Calculated properties

When lutetium indium selenide (LuInSe$_{2}$) (space group R$\bar{3}$m) is calculated with r2SCAN+rVV10, the heat of formation is -1.43 eV per atom.
When titanium oxide (Ti$_{6}$O) (space group P$\bar{3}$1m) is calculated with DFT-r2SCAN, the magnitude of C$_{Q}$(O) is 0.191 MHz and the highest O NQR frequency is 0.057 MHz.
When Rb2CuBr5 (space group I4mm) is calculated with r2SCAN+rVV10, the heat of formation is -1.15 eV per atom.
When francium potassium arsenide (FrK$_{2}$As) (space group Fm$\bar{3}$m) is calculated with r2SCAN+rVV10, the avg. Bader charge (Fr) is 0.60 e, the avg. Bader charge (K) is 0.71 e and the avg. Bader charge (As) is -2.02 e.
When ordered Mg$_{0.5}$Zn$_{0.5}$S (space group Pna2$_{1}$) (at a temperature of 300 K) is calculated with DFT-r2SCAN, the median mean free path of heat-carrying phonons is 170 nm, the v$_{median}$ of heat-carrying phonons is 2.7 km/s and the median relaxation time τ of the heat carriers is 56 ps.
We ran DFT-r2SCAN on zirconium lead oxide (Zr$_{5}$Pb$_{3}$O) (space group P6$_{3}$/mcm) and found that its bulk modulus is 119 GPa.
We ran DFT-r2SCAN on potassium rhodium arsenide (KRh$_{2}$As$_{2}$) (space group I4/mmm) and found that its mean on-site force constant Φ$_{ii}$ of K is 28 N/m, its mean on-site force constant Φ$_{ii}$ of Rh is 217 N/m and its mean on-site force constant Φ$_{ii}$ of As is 167 N/m.
We ran DFT-HSE06 on CuBiTe3 (space group Cmc21) (remark: doubtful) and found that its m$_{h}$* (harmonic average over directions) is 0.380 mₑ.
When LaPd4As2 (space group P42/mnm) is calculated with DFT-r2SCAN, the avg. Bader charge (La) is 1.63 e, the avg. Bader charge (Pd) is -0.21 e and the avg. Bader charge (As) is -0.40 e.
When holes in calcium bismuth oxide (Ca$_{4}$Bi$_{2}$O$_{9}$) (space group P$\bar{3}$c1) is calculated with r2SCAN + spin-orbit coupling, the Seebeck coefficient at 600 K and a carrier concentration of 1e+18 cm⁻³ is 790 uV/K, the Seebeck coefficient at 600 K and a carrier concentration of 1e+19 cm⁻³ is 592 uV/K, the Seebeck coefficient at 600 K and a carrier concentration of 1e+20 cm⁻³ is 394 uV/K and the Seebeck coefficient at 600 K and a carrier concentration of 1e+21 cm⁻³ is 200 uV/K.
When TiNbGa2 (space group P4/mmm) is calculated with DFT-r2SCAN (remark: metallic, and in good metals electrons carry most of the heat), the carrier thermal conductivity at room temperature according to the Wiedemann–Franz law is 42 W m⁻¹ K⁻¹, the B/G ratio is 2.15, the longitudinal sound velocity v$_{L}$ is 5.64 km/s, the shear-wave speed c$_{s}$ is 3.02 km/s, the Debye sound velocity v$_{D}$ is 3.38 km/s, the Debye temperature θ$_{D}$ is 400 K and the theoretical minimum κ$_{L}$ is 1.0 W m⁻¹ K⁻¹.
When Co$_{3}$Pd$_{5}$ intermetallic (space group P4/mmm) (-1.5% equibiaxial strain in (001)) is calculated with PBEsol+DMFT, the largest screened d-shell local moment in the paramagnetic phase is 1.832 μ_B and the maximum equal-time d-shell moment is 1.974 μ_B.